DFT results

Within DFT-HSE06, F-43m InAs(110) on I-42d CuAlTe2(110) (remark: this method missed its lab check) is found to have a conduction band lineup (InAs measured from CuAlTe₂) of -1.86 eV.
Within DFT-HSE06, GaP(110) deposited on CuInS₂(110) (remark: this method missed its lab check) is found to have a conduction band lineup (GaP measured from CuInS₂) of 1.03 eV.
F-43m AlP(110) on I-42d CuAlSe2(110) was studied in r2SCAN+rVV10 with dielectric-dependent hybrid r2SCAN band edges (remark: this method missed its lab check), where its conduction band lineup (AlP measured from CuAlSe₂) equals -0.46 eV.
GaSb(100) deposited on cubic CdSe(100), lattice match 3 was studied in r2SCAN+rVV10 with dielectric-dependent hybrid r2SCAN band edges (remark: this method missed its lab check), where its conduction band lineup (GaSb measured from CdSe) equals 0.17 eV.
Experimentally, C on Si has a Schottky barrier for electrons of 0.54 eV (n-type Si, graphite contact, approximate). Within r2SCAN+rVV10 with HSE06 band edges, cubic C(111) deposited on Si(111) is found to have a conduction band lineup (C measured from Si) of 3.25 eV.